Computed values

- hexagonal LaAu5 [P6/mmm, No. 191]: r2SCAN bandwidth of hyperbolic dispersion 0.00 eV, average interband dielectric loss factor ε″ over the 800–2500 nm band 34
- monoclinic NiPtP [P21/m, No. 11]: r2SCAN bandwidth of hyperbolic dispersion 0.00 eV, average interband dielectric loss factor ε″ over the 800–2500 nm band 27